First-principles data

When Mg2GeTe4 in Pnma, no. 62 is calculated with r2SCAN+rVV10, the field gradient Vzz (Ge) is -0.80 ×10²¹ V/m², the field gradient's asymmetry (Ge) is 0.28, the quadrupole coupling size (Ge) is 3.80 MHz and the highest NQR line (Ge) is 0.630 MHz.
When LiBaPd2Ge2 (lithium barium palladium germanide) in P-3m1, no. 164 is calculated with r²SCAN, the field gradient Vzz (Li) is 0.15 ×10²¹ V/m², the field gradient's asymmetry (Li) is 0.00, the quadrupole coupling size (Li) is 0.146 MHz, the highest NQR line (Li) is 0.073 MHz, the field gradient Vzz (Ba) is -5.04 ×10²¹ V/m² and the field gradient's asymmetry (Ba) is 0.00.
We ran r2SCAN+rVV10 on C26H18F8N4O8 in P-1, no. 2 and found that its calculated least direct gap is 3.46 eV.
We ran revTPSS on V5Ge (vanadium germanide) in Cmmm, no. 65 (remark: doubtful: it includes the strain energy of another functional's geometry) and found that its formation energy is -0.24 eV/atom.